Tl4BS3I (Cc) by r²SCAN -> net magnetic moment 0.00 μB/formula unit
cubic Laves phase CuBe<sub>2</sub> by r²SCAN -> net magnetic moment 0.00 μB/formula unit
Sr<sub>3</sub>Mo<sub>2</sub>O<sub>7</sub> (C2/c) by r2SCAN+U -> net magnetic moment 0.00 μB/formula unit
MgAgAs (F-43m) by HSE06 -> net magnetic moment 0.00 μB/formula unit
Ti2TaGaH (P4/mmm) by r²SCAN (remark: the magnetic order is undecided) -> net magnetic moment 0.63 μB/formula unit
NbMnSi (P-62m) by r²SCAN -> net magnetic moment 0.00 μB/formula unit
SrFe<sub>2</sub>P<sub>2</sub> (I4/mmm) by r²SCAN -> net magnetic moment 0.00 μB/formula unit
AgCrTe2 (R3m) by r²SCAN -> net magnetic moment 0.00 μB/formula unit
TlAgNpCl6 (P-31c) by r2SCAN+U -> net magnetic moment 3.00 μB/formula unit
RbZrVF<sub>7</sub> (Cmcm) by r2SCAN+U -> net magnetic moment 0.00 μB/formula unit
InAl(BO3)2 (R-3) by r²SCAN -> net magnetic moment 0.00 μB/formula unit
Fe<sub>2</sub>PtNi<sub>5</sub> (Pmmm) by PBEsol (remark: another spin order may be lower) -> net magnetic moment 9.55 μB/formula unit